DFT results

crystal	symmetry	system	method	refractive index at 589 nm, if that lies below the direct gap	birefringence at 589 nm, if that lies below the direct gap
betaII-CoLi2O4Si	-	gap: HSE06, wavelength: 589, thickness: 500	r²SCAN+U with independent particles and HSE06's gap, at 589 nm	1.70	0.026
Cu3TaTe4	P-43m, cubic	gap: own, wavelength: 589, thickness: 500	r²SCAN with independent particles and HSEsol's gap, at 589 nm	3.564	0.000
TiPo3O8	Ia-3	gap: HSE06, wavelength: 589, thickness: 500	r²SCAN with independent particles and HSE06's gap, at 589 nm	2.46	0.000